With r2SCAN, we obtain for Ca3Ga2Si4 (C2/m) a ρλ figure of merit along the worst transport axis of 39.7 ×10⁻¹⁶ Ω m².
With r2SCAN, we obtain for orthorhombic Rh2NiTi2 (Cmc2_1, orthorhombic) a ρλ figure of merit along the worst transport axis of 34.2 ×10⁻¹⁶ Ω m².